First-principles data

CaMgZnAs2 (space group P3m1), temperature: 300 | DFT (r2SCAN) | lattice thermal conductivity in its best direction at 300 K by the Boltzmann equation in r2SCAN 4.85 W/(m K) | mean lattice thermal conductivity with one isotope of each element at 300 K by the Boltzmann equation in r2SCAN 4.41 W/(m K) | share of the heat-carrying phonons' scattering that is by four-phonon collisions at 300 K by the Boltzmann equation in r2SCAN 9.8 % | free path beyond which half of the heat is carried at 300 K by the Boltzmann equation in r2SCAN 20.1 nm | lattice thermal conductivity along a at 300 K by the Boltzmann equation in r2SCAN 4.85 W/(m K) | lattice thermal conductivity along b at 300 K by the Boltzmann equation in r2SCAN 4.85 W/(m K)
CdGaSbTe (space group R3m) | DFT (r2SCAN) | lattice thermal conductivity in its best direction at 300 K by the Boltzmann equation in r2SCAN 7.90 W/(m K)
CdIn2SiAs4 (space group I-42m) | r2SCAN+rVV10 | lattice thermal conductivity in its best direction at 300 K by the Boltzmann equation in r2SCAN 8.91 W/(m K)
TaIrSn (space group F-43m), temperature: 300 | DFT (r2SCAN) | lattice thermal conductivity in its best direction at 300 K by the Boltzmann equation in r2SCAN 21.47 W/(m K) | mean lattice thermal conductivity with one isotope of each element at 300 K by the Boltzmann equation in r2SCAN 21.89 W/(m K) | share of the heat-carrying phonons' scattering that is by four-phonon collisions at 300 K by the Boltzmann equation in r2SCAN 4.7 % | free path beyond which half of the heat is carried at 300 K by the Boltzmann equation in r2SCAN 64.9 nm | lattice thermal conductivity along a at 300 K by the Boltzmann equation in r2SCAN 21.47 W/(m K) | lattice thermal conductivity along b at 300 K by the Boltzmann equation in r2SCAN 21.47 W/(m K)